First-principles data

formula  functional  remark  valence offset (film less substrate) [eV]  conduction offset (film less substrate) [eV]
silver gallium selenide (101)/magnesium germanium arsenide (101) heterointerface, coincidence cell 2  r2SCAN+rVV10  this method missed its lab check  -0.10  -0.50
cubic zinc sulfide (110)/copper tantalum sulfide (110) heterointerface  r2SCAN+rVV10 with HSE06 band edges  -  -0.873  -0.316
KSmS2(10-14)/calcium hydride bromide (001) heterointerface  r2SCAN+rVV10 with HSE06 band edges  4f levels left out  1.98  -0.0804
indium antimonide (110)/HgCdTe2(100) [zincblende (110)] heterointerface, coincidence cell 2  r2SCAN+rVV10 with HSE06 band edges  not checked against measurements  0.45  0.10
Fm-3m HgF2(110) on P21/c Ca3WO6(010)  r2SCAN+rVV10 with HSE06 band edges  -  -1.32  -3.46
Fddd InOF(011) on I4/mmm Na2HgO2(001)  r2SCAN+rVV10 with HSE06 band edges  -  -1.59  -1.23
CaNb2O4(010)/magnesium niobate (100) heterointerface  r2SCAN+rVV10 with HSE06 band edges  -  4.78  1.69
copper aluminum diselenide (110)/ZrGeTe4(010) heterointerface  r2SCAN+rVV10 with HSE06 band edges  -  -0.61  1.06
beryllium telluride (110)/ceria(110) heterointerface  r2SCAN+rVV10 with HSE06 band edges  -  2.70  1.60
Sb2TeSe2(0001)/hexagonal molybdenum ditelluride (0001) heterointerface  r2SCAN+rVV10 with HSE06 band edges  -  0.0789  -0.626
Pa-3 MgSe2(100) on P-3m1 SrMg2Sb2(10-11)  r2SCAN+rVV10 with HSE06 band edges  -  -0.95  0.42
cubic carbon(111)/hexagonal boron nitride (0001) heterointerface, coincidence cell 2  r2SCAN+rVV10 with HSE06 band edges  -  -0.429  -0.641
R-3m AgScO2(01-12) on Imma Ca3GeO(121)  r2SCAN+rVV10 with HSE06 band edges  -  -3.29  -0.38
cubic cadmium sulfide (111)A/Ag2BaSnSe4(010) heterointerface  r2SCAN+rVV10 with HSE06 band edges  -  -1.95  -0.71
cubic copper(I) iodide (110)/AlInN2(100) [wurtzite (11-20)] heterointerface  r2SCAN+rVV10 with HSE06 band edges  -  1.22  1.26
Fm-3m CaO(100) on Fm-3m BaTe(100), fit 2  r2SCAN+rVV10 with HSE06 band edges  -  -1.19  2.07